DFT results

monoclinic Ni$_4$RuCo$_5$Rh$_2$ (Cm, #8)
functional: HSEsol
remark: doubtful: it includes the strain energy of another functional's geometry
energy relative to the composition-weighted average of RhCo$_3$Ni$_2$ and RhRu$_3$Ni$_2$ in their Amm2 forms: -28.47 meV/atom